DFT results

intermetallic Hf₄Fe₂Sn₅ (P2/m) | DFT (r2SCAN) | stiffness matrix element C46: 2.3 GPa
CaNi(SeO₄)₂ (R3̄) | r2SCAN+U | TC: 2.5 K | mean-field ordering temperature: 4.0 K | θCW: 4.0 K | width of the magnon spectrum: 1.6 meV | spin stiffness D: 2.9 meV Å² | exchange constant A: 0.02 pJ/m